DFT results

Task: estimate the PBEsol+DMFT at 600 K, paramagnetic result for La2TiN3 (C2/c).
Answer: DMFT mass renormalization 1.02, γ per formula unit (DMFT) 4.6 mJ/(mol K²), instantaneous local moment (DFT+DMFT) 1.36 Bohr magnetons, local magnetic moment at long times in dynamical mean-field theory 0.06 Bohr magnetons and paramagnetic DMFT band gap 0.0 eV